{"compound": "Sc3Zr2S4", "space_group": "P-3m1", "method": "r2SCAN with the coupling to phonons", "linear specific heat coefficient at the r2SCAN level [mJ/(mol K²)]": 17.72}
{"compound": "half-Heusler TiNiGe", "space_group": "F-43m, cubic", "method": "GW (G₀W₀@PBE)", "calculated band-gap energy [eV]": 0.97}
{"compound": "Mg2RhPdSb2", "space_group": "P-4m2, tetragonal", "method": "DFT-r2SCAN", "magnetization M [μB per atom]": 0.00}
{"compound": "TlGaO2", "space_group": "Ima2", "method": "DFT-r2SCAN", "mass density [g cm⁻³]": 8.09, "formation energy ΔE_cp relative to the most competing phases [meV per atom]": -17, "cohesive energy E_c [eV per atom]": 4.22}
{"compound": "GaTeCl", "space_group": "Pnnm", "system": "sheet, 1 layer", "method": "PET-MAD-S 1.6+D3(BJ) (machine-learned potential)", "cleavage energy E_cl [J/m2]": 0.23}
{"compound": "PtCu", "space_group": "P-6m2, hexagonal", "method": "LDA (VWN)", "remark": "doubtful", "N(E) within ~0.2 eV of E_F [states/eV per atom]": 0.422}
{"compound": "Y(NH2)3", "space_group": "P63/m", "method": "the Bethe-Salpeter equation (on r2SCAN's bands)", "E_b^BSE (lowest singlet exciton) [eV]": 1.021, "E(first bright exciton) − E(S_1) [meV]": 0.000, "energy spacing from the lowest singlet exciton (S_1) to the first nondark one [meV]": 0.000, "total oscillator strength of the first bright excitonic transition [per nm³]": 2.32, "first bright exciton's oscillator strength in its most strongly absorbed polarisation [per nm³]": 7.0, "exciton singlet–triplet splitting [meV]": 121.2}
{"compound": "ZrTa2Si6", "space_group": "C222, orthorhombic", "method": "DFT-r2SCAN", "G [GPa]": 139.9, "Young's modulus (Y) [GPa]": 331}
{"compound": "Zr3Mo2Ge3B", "space_group": "P6_3/mcm, hexagonal", "method": "a learned potential, Reuss's bound at 300 K, on a structure that the potential relaxed and DFT didn't", "Reuss bulk modulus at room temperature from a machine-learning interatomic potential [GPa]": 176.1}
{"compound": "SnPtS4", "space_group": "P2/m, monoclinic", "method": "HSE06@PBE", "calculated band-gap energy [eV]": 1.27}
{"compound": "TaOs2B", "space_group": "Cmcm, orthorhombic", "method": "DFT-r2SCAN", "volume per atom [Å³ per atom]": 12.8}
{"compound": "Rb2LiPS4", "space_group": "C2/c", "system": "temperature: 300", "method": "Boltzmann equation in r2SCAN", "average lattice thermal conductivity at room temperature (r2SCAN) [W m-1 K-1]": 0.59, "κ_lat along the lowest-conductivity axis (T = 300 K, BTE, r²SCAN) [W m-1 K-1]": 0.45, "max-to-min anisotropy ratio of the phonon thermal conductivity at room temperature from r²SCAN BTE calculations": 1.59, "⟨Γ/ω⟩ (phonon BTE, r2SCAN, 300 K) [%]": 5.3, "relative coherence contribution to the lattice thermal conductivity at room temperature (BTE, r2SCAN) [%]": 25}
{"compound": "NeAs4XeO6", "space_group": "Cm, monoclinic", "method": "vdW-DF3-opt2", "magnetization M [μB per atom]": 0.00}
{"compound": "Na3O(NO2)", "space_group": "Amm2, orthorhombic", "method": "DFT-r2SCAN", "electronic part of the relative permittivity (ε_el)": 3.10, "frequency of the lowest Γ-point optical mode [1/cm]": -78, "ω_max(Γ) with LO–TO splitting [1/cm]": 1357}
{"compound": "ordered Ge0.5Si0.5C", "space_group": "R3m, rhombohedral", "system": "+1.6% biaxial strain parallel to (0001)", "method": "DFT-PBEsol", "lattice parameter a [angstrom]": 3.199, "c-axis lattice parameter [angstrom]": 16.11, "mass density [g cm⁻³]": 4.354, "nearest-neighbor distance averaged over all atoms [angstrom]": 1.778, "distance from germanium to the closest atom in its first coordination shell [angstrom]": 1.990, "maximum distance from Ge to its first-shell neighbors [angstrom]": 1.990}
{"compound": "KCuSe", "space_group": "P63/mmc", "method": "r2SCAN+rVV10", "mass density [g cm⁻³]": 4.27, "cohesive energy E_c [eV per atom]": 3.39}